DFT results

Compound, Symmetry, Case, Method, Remark, Result
Li2HfZr3N6, Cm, at 6 GPa, DSH, -, calculated E_gap 2.96 eV
Ti2MgBi2PbO9, "P3c1, #158", -, DFT-HSE06, -, calculated E_gap 3.76 eV
In5NP3As, "R3m, #160", "(11-20) surface, 6.1 Å film", DFT-PBEsol, -, surface electron affinity χ 4.43 eV
parawollastonite (monocalcium silicate), -, interstitial Si, DFT-HSE06, -, (-1/-2) charge transition level above the VBM 5.75 eV; (-1/-2) charge transition level below the CBM 0.96 eV
PdBa3Na2, "Cmmm, #65", -, DFT-r2SCAN, -, interband part of Im ε(ω) at a photon energy of 0.5 eV 37; interband part of Im ε(ω) at a photon energy of 0.75 eV 25; interband part of Im ε(ω) at a photon energy of 1 eV 21; interband part of Im ε(ω) at a photon energy of 1.25 eV 22; interband part of Im ε(ω) at a photon energy of 1.5 eV 14; interband part of Im ε(ω) at a photon energy of 2 eV 5.7
CuYS2, "Pnma, #62", at 300 K, DFT-r2SCAN, -, third-order force as a percentage of the second-order force for classical thermal displacements 22; percentage contribution of four-phonon processes to the scattering of heat-carrying phonons 21; percentage of lattice thermal conductivity from wave-like tunnelling 12
InCr2Te4, Fd-3m, -, r2SCAN+rVV10, -, g(EF) 0.31 per eV per atom
Ag5Sn, P-62m, -2% biaxial strain in the (0001) plane, DFT-r2SCAN, without LO-TO splitting, highest-frequency Γ mode without LO–TO splitting 154 cm⁻¹
tetragonal molybdenum disilicide (001)/monoclinic tantalum oxynitride (11-1) Schottky contact, -, -, r2SCAN+rVV10 with HSE06 band edges, this method failed a lab check: a barrier's change between two metals on one substrate, n-type barrier height 0.27 eV; p-type barrier height 2.81 eV
SrZnVF6, P312, -, r2SCAN+U, -, F_vib(50 K) 46 meV atom⁻¹; F_vib(100 K) 43 meV atom⁻¹; F_vib(200 K) 29 meV atom⁻¹; F_vib(298 K) 6 meV atom⁻¹; F_vib(600 K) -104 meV atom⁻¹; F_vib(1000 K) -309 meV atom⁻¹
BiSb3Se6, "P21/m, #11", -, r2SCAN+rVV10 and r2SCAN, -, band center of the strongest IR absorption 82 cm⁻¹; intensity of the strongest IR band 1749 km/mol; total infrared intensity 5015 km/mol; highest polar LO phonon frequency 215 cm⁻¹
InMgLa3, "C2/m, #12", -, DFT-r2SCAN, -, formation energy -0.28 eV per atom
Zn8AgY3, "R3m, #160", -, DFT-r2SCAN, -, partial DOS of Y 4d states at EF per eV and Y atom 0.97; partial DOS of Ag 4d states at EF per eV and Ag atom 0.048; partial DOS of Zn 3d states at EF per eV and Zn atom 0.011
SrCuGa, P4/nmm, on the lattice of SrRhGa, DFT-HSE06, -, electronic DOS in a window of about ±0.2 eV centered on the Fermi energy 0.523 states/eV per atom
InZnSc6, "P4/mmm, #123", -, DFT-r2SCAN, -, L* (CIELAB colour) 77; CIELAB red-green coordinate a* 2; b* (CIELAB color) 15; chroma in the CIE L*a*b* colour space 15
Rb2H2SSe, Pm, -, DFT-PBEsol, -, lowest optical-branch frequency at the BZ center (negative for an imaginary mode) 27.09 cm⁻¹; ε∞ (isotropic average) 3.052; static refractive index n(0) averaged over directions 1.747
BaTiO3, Amm2, "Cl on O's site, site 4e at 0.5 0.24 0.27", DD-RSH-CAM, "further charges may be stable; By its imaginary polar vibration the perfect crystal would distort at 0 K, and these numbers are for the undistorted form", ZPL (h⁺ capture at q = 0) 3.50 eV; Franck-Condon shift dFC for capture of a hole by a center of charge 0 1.24 eV; mean phonon energy ħω for hole capture at q = 0 82 meV; Huang–Rhys factor (lower bound) for hole capture in the 0 charge state 15.1
Bi2CdBa, "I4/mmm, #139", -, r2SCAN+rVV10, -, B0 36 GPa
LiVS2O8, "P1, #1", -, r2SCAN+U, -, vanadium 3d occupation number per atom 3.0; centroid of the occupied V 3d PDOS (E_VBM = 0) -2.30 eV; sulfur 3p occupation number per atom 1.2; centroid of the occupied S 3p PDOS (E_VBM = 0) -7.58 eV; oxygen 2p occupation number per atom 4.9; centroid of the occupied O 2p PDOS (E_VBM = 0) -4.32 eV
Al10Cr2Mg, "Cmcm, #63", -, DFT-r2SCAN, -, principal EFG component Vzz at the Mg site 0.06 ×10²¹ V/m²; ηQ(Mg) 0.47; Mg quadrupolar coupling constant CQ (absolute value) 0.268 MHz; highest ν_NQR(Mg) 0.077 MHz; principal EFG component Vzz at the Cr site 1.91 ×10²¹ V/m²; ηQ(Cr) 0.16
scandium oxyiodide (ScOI), "Pmmn, #59", -, r2SCAN+rVV10, -, volumetric mass density 4.53 g/cm3; decomposition energy (negative if stable) 26 meV atom⁻¹; cohesive energy of the solid 5.65 eV per atom
AlCo6Ge, "P4/mmm, #123", -, DFT-r2SCAN, -, formation energy -0.13 eV per atom
HgB4N4, "P-6m2, #187", -, DFT-r2SCAN, -, difference in %R between polarizations (λ = 633 nm) 65 points
Zn3Ca3Si, "C2/m, #12", -, DFT-r2SCAN, -, bare Drude plasma energy 3.09 eV; minimum unscreened plasma energy over polarizations 2.07 eV; lowest plasmon energy 12.14 eV; quasi-static Q_LSPR (−ε1/ε2) at 633 nm 0.09; αs (opaque sample) 44 %; visible transmittance T_vis at a film thickness of 10 nm 34 %
Sc6Ge2BiTe3, "C2/m, #12", -, DFT-r2SCAN, -, interband part of Im ε(ω) at a photon energy of 0.5 eV 0.73; interband part of Im ε(ω) at a photon energy of 0.75 eV 2.8; interband part of Im ε(ω) at a photon energy of 1 eV 7.7; interband part of Im ε(ω) at a photon energy of 1.25 eV 12; interband part of Im ε(ω) at a photon energy of 1.5 eV 16; interband part of Im ε(ω) at a photon energy of 2 eV 13
Rb2NaAl2P3O12, "P21/c, #14", -, DFT-r2SCAN, -, oxygen 2p occupation number per atom 5.1; centroid of the occupied O 2p PDOS (E_VBM = 0) -2.85 eV
CdMoO6P, "P21/c, #14", -, r2SCAN+rVV10, -, calculated E_gap 1.78 eV
FeMnAc2O6, "Cmmm, #65", -, DFT-HSE06, -, maximum magnitude of the atomic-sphere moment μ(Fe) 3.94 μB; maximum magnitude of the atomic-sphere moment μ(Mn) 3.27 μB
Cu3Ca2, "Cmce, #64", -, DFT-r2SCAN, -, V/N 19.8 Å³/atom
calcium nitride fluoride (Ca2NF), "I41/amd, #141", -, r2SCAN with spin–orbit coupling, -, valence-band spin-splitting energy 0.00 meV; spin-splitting coefficient αVB 0.00 eV Å; spin-splitting energy ΔE (CB) 0.00 meV; k-linear conduction-band spin-splitting coefficient 0.00 eV Å
AlCu4, "P213, #198", -, HSE06 with spin–orbit coupling, -, relaxation-time-normalized electrical conductivity of the undoped crystal at 300 K 410 ×10¹⁸ per Ω m s; relaxation-time-normalized electrical conductivity of the undoped crystal at 600 K 410 ×10¹⁸ per Ω m s; relaxation-time-normalized electrical conductivity of the undoped crystal at 900 K 410 ×10¹⁸ per Ω m s
Ga14AgMg, "P4/mmm, #123", -, DFT-r2SCAN, -, interband part of Im ε(ω) at a photon energy of 0.5 eV 256; interband part of Im ε(ω) at a photon energy of 0.75 eV 182; interband part of Im ε(ω) at a photon energy of 1 eV 119; interband part of Im ε(ω) at a photon energy of 1.25 eV 79; interband part of Im ε(ω) at a photon energy of 1.5 eV 45; interband part of Im ε(ω) at a photon energy of 2 eV 19